| Compound | Space group | Method | Result | experimental value |
|---|---|---|---|---|
| Rb₂EuP₄O₁₂ | I4̄ | r²SCAN shifted to the HSE06 gap | refractive index at long wavelengths 1.55; electronic permittivity 2.40; refractive index at 589 nm 1.56; birefringence at long wavelengths 0.011; birefringence at 589 nm 0.011; Abbe number 60 | - |
| CaAg₂ZrF₈ | I4̄ | r²SCAN shifted to the HSE06 gap | refractive index at long wavelengths 1.60; electronic permittivity 2.56; refractive index at 589 nm 1.61; birefringence at long wavelengths 0.000; birefringence at 589 nm 0.001; Abbe number 60 | - |
| Rb₄RuO₄ | I4/m | r²SCAN shifted to the HSE06 gap | refractive index at long wavelengths 1.93; electronic permittivity 3.71; refractive index at 589 nm 2.03; birefringence at long wavelengths 0.255; birefringence at 589 nm 0.317; onset of direct absorption at 1 per μm 2.21 eV | - |
| BiCrO₄F | C2/m | r²SCAN shifted to the HSE06 gap | refractive index at long wavelengths 2.14; electronic permittivity 4.59; refractive index at 589 nm 2.25; birefringence at long wavelengths 0.055; birefringence at 589 nm 0.067; Abbe number 13 | - |
| CsCu₂Cl₃ | Cmcm | r²SCAN+rVV10 shifted to the HSE06 gap | refractive index at long wavelengths 1.81; electronic permittivity 3.28; refractive index at 589 nm 1.84; birefringence at long wavelengths 0.043; birefringence at 589 nm 0.047; Abbe number 35 | - |
| Li₂PbPaCl₈ | P1̄ | r²SCAN+rVV10 shifted to the HSE06 gap | refractive index at long wavelengths 1.74; electronic permittivity 3.03; refractive index at 589 nm 1.77; birefringence at long wavelengths 0.068; birefringence at 589 nm 0.074; Abbe number 40 | - |
| Dy₃ONS₂ | C2/m | r²SCAN shifted to the HSE06 gap | refractive index at long wavelengths 2.32; electronic permittivity 5.40; refractive index at 589 nm 2.42; birefringence at long wavelengths 0.038; birefringence at 589 nm 0.046; Abbe number 18 | - |
| KBa₃NpS₆ | R3̄c | r²SCAN+rVV10 shifted to the HSE06 gap | refractive index at long wavelengths 2.32; electronic permittivity 5.38; refractive index at 589 nm 2.56; birefringence at long wavelengths 0.079; birefringence at 589 nm 0.079; onset of direct absorption at 1 per μm 1.91 eV | - |
| Rb₂MoO₂S₂ | C2/c | r²SCAN+rVV10 shifted to the HSE06 gap | refractive index at long wavelengths 2.05; electronic permittivity 4.21; refractive index at 589 nm 2.17; birefringence at long wavelengths 0.302; birefringence at 589 nm 0.453; Abbe number 9.7 | - |
| RbTl₃Br₄ | Cmmm | r²SCAN+rVV10 shifted to the HSE06 gap | refractive index at long wavelengths 2.04; electronic permittivity 4.15; refractive index at 589 nm 2.13; birefringence at long wavelengths 0.003; birefringence at 589 nm 0.003; Abbe number 14 | - |
| RaBiO₂Br | Cmcm | r²SCAN+rVV10 shifted to the HSE06 gap | refractive index at long wavelengths 2.03; electronic permittivity 4.11; refractive index at 589 nm 2.08; birefringence at long wavelengths 0.114; birefringence at 589 nm 0.126; Abbe number 26 | - |
| CeAsO3 | P21/m | r²SCAN+U shifted to the HSE06 gap | refractive index at long wavelengths 2.04; electronic permittivity 4.18; refractive index at 589 nm 2.09; birefringence at long wavelengths 0.043; birefringence at 589 nm 0.045; Abbe number 37 | - |
| Bi₃GaO₆ | Cmc2₁ | r²SCAN shifted to the HSE06 gap | refractive index at long wavelengths 2.31; electronic permittivity 5.36; refractive index at 589 nm 2.42; birefringence at long wavelengths 0.045; birefringence at 589 nm 0.048; Abbe number 17 | - |
| CoAlCl₆ | C2 | r²SCAN+U+rVV10 shifted to the HSE06 gap | refractive index at long wavelengths 1.99; electronic permittivity 3.98; refractive index at 589 nm 2.08; birefringence at long wavelengths 0.091; birefringence at 589 nm 0.117; Abbe number 14 | - |
| Hg(PF₆)I | P1 | r²SCAN+rVV10 shifted to the HSE06 gap | refractive index at long wavelengths 1.84; electronic permittivity 3.38; refractive index at 589 nm 1.94; birefringence at long wavelengths 0.624; birefringence at 589 nm 0.828; onset of direct absorption at 1 per μm 3.42 eV | - |
| barite-type CsClO₄ | - | r²SCAN shifted to the HSE06 gap | refractive index at long wavelengths 1.54; electronic permittivity 2.38; refractive index at 589 nm 1.55; birefringence at long wavelengths 0.007; birefringence at 589 nm 0.007; Abbe number 76 | refractive index = 1.479 (at 589 nm) |
| W3Te4Se2 | P3m1 | r²SCAN+rVV10 shifted to the HSE06 gap | refractive index at long wavelengths 3.66; electronic permittivity 13.4; refractive index at 589 nm 4.38; birefringence at long wavelengths 0.780; birefringence at 589 nm 1.198; onset of direct absorption at 1 per μm 1.45 eV | - |
| CsK₂OCl | P4/mmm | r²SCAN+rVV10 shifted to the HSE06 gap | refractive index at long wavelengths 1.64; electronic permittivity 2.68; refractive index at 589 nm 1.69; birefringence at long wavelengths 0.061; birefringence at 589 nm 0.012; onset of direct absorption at 1 per μm 2.17 eV | - |
| Cs₂TaBr₄F₂ | C2/m | r²SCAN+rVV10 shifted to the HSE06 gap | refractive index at long wavelengths 1.75; electronic permittivity 3.06; refractive index at 589 nm 1.79; birefringence at long wavelengths 0.117; birefringence at 589 nm 0.146; onset of direct absorption at 1 per μm 2.79 eV | - |
| NaH3F4 | R-3c | r²SCAN shifted to the HSE06 gap | refractive index at long wavelengths 1.31; electronic permittivity 1.71; refractive index at 589 nm 1.31; birefringence at long wavelengths 0.056; birefringence at 589 nm 0.057; Abbe number 130 | - |
| TiSn(BO₃)₂ | R3̄ | r²SCAN shifted to the HSE06 gap | refractive index at long wavelengths 2.20; electronic permittivity 4.83; refractive index at 589 nm 2.33; birefringence at long wavelengths 0.047; birefringence at 589 nm 0.026; Abbe number 9.9 | - |
| SiO₂ | P6₂22 | r²SCAN shifted to the HSE06 gap | refractive index at long wavelengths 1.49; electronic permittivity 2.21; refractive index at 589 nm 1.50; birefringence at long wavelengths 0.000; birefringence at 589 nm 0.000; Abbe number 91 | refractive index = 1.54 (high (β) quartz, at 589 nm, mean over directions, high-temperature form), size of the birefringence = 0.007 (high quartz, at 589 nm); SiO2 (α-quartz, P3121): electronic permittivity = 2.4 |
| ordered Hf₀.₅Ti₀.₅RhBi | Pm | r²SCAN shifted to the HSE06 gap | refractive index at long wavelengths 4.24; electronic permittivity 18.0; refractive index at 589 nm 5.82; birefringence at long wavelengths 0.013; birefringence at 589 nm 0.091; onset of direct absorption at 1 per μm 1.33 eV | - |
| CrAmTeO₆ | P3̄1c | r²SCAN+U shifted to the HSE06 gap | refractive index at long wavelengths 1.94; electronic permittivity 3.78; refractive index at 589 nm 1.98; birefringence at long wavelengths 0.041; birefringence at 589 nm 0.043; Abbe number 34 | - |